Calculated properties

1. fluorite-type PtGa2 (Fm-3m, cubic): the relaxation of a second structure type (r2SCAN) ΔEg^DFT (initial phase → rutile phase) 0.00 eV, volume change on transformation to the rutile structure 18.3 %